Simulation summary

We ran OFR2 on AgPtCuAl5 in P4mm and found that its density of states within about 0.2 eV of the Fermi level is 0.295 states/eV per atom.
We ran r²SCAN on the WTa₂ZrC₄(1 0 0) surface in I4̄m2 (8.9 Å film) and found that its density of states within about 0.2 eV of the Fermi level is 0.393 states/eV per atom.